{"compound": "NbFe4Ir", "space_group": "F-43m", "method": "DFT-r2SCAN", "remark": "metallic, and in good metals electrons carry most of the heat", "ratio of bulk modulus to shear modulus": 2.16, "speed of sound (longitudinal) [km/s]": 5.49, "shear-wave speed cs [km/s]": 2.94, "vm [km/s]": 3.28, "Debye temperature (ΘD) [K]": 415, "minimum lattice thermal conductivity κ_min [W m-1 K-1]": 1.1}
{"compound": "C4H5CoN9", "space_group": "P21/c", "method": "r2SCAN+rVV10", "ratio of bulk modulus to shear modulus": 2.46, "speed of sound (longitudinal) [km/s]": 4.57, "shear-wave speed cs [km/s]": 2.34, "vm [km/s]": 2.63, "Debye temperature (ΘD) [K]": 360, "minimum lattice thermal conductivity κ_min [W m-1 K-1]": 1.1}
{"compound": "TmCo4B4", "space_group": "P42/nmc", "method": "DFT-r2SCAN", "remark": "metallic, and in good metals electrons carry most of the heat", "ratio of bulk modulus to shear modulus": 2.04, "speed of sound (longitudinal) [km/s]": 6.75, "shear-wave speed cs [km/s]": 3.68, "vm [km/s]": 4.10, "Debye temperature (ΘD) [K]": 578, "minimum lattice thermal conductivity κ_min [W m-1 K-1]": 1.8}
{"compound": "Bi2Cu2O2TeSe", "space_group": "P4mm", "method": "DFT-r2SCAN", "ratio of bulk modulus to shear modulus": 2.77, "speed of sound (longitudinal) [km/s]": 3.66, "shear-wave speed cs [km/s]": 1.81, "vm [km/s]": 2.03, "Debye temperature (ΘD) [K]": 228, "minimum lattice thermal conductivity κ_min [W m-1 K-1]": 0.58}